Calculated properties

r2SCAN+rVV10 run on C8H16CuN2O5 in No. 59 finished: volume per atom = 7.7 Å³ per atom